First-principles data

compound  space group  method  states at the Fermi level [per eV per atom]
Ti8NiAg3  P4/mmm  r2SCAN  0.55
AlB2-type manganese diboride  P6/mmm, no. 191  r2SCAN  0.076
Pd13P2  P-1, no. 2  r2SCAN  0.43
BaBi2As2  R-3m  r2SCAN+rVV10  0.29
TaV4B6  Cmmm, no. 65  r2SCAN  0.32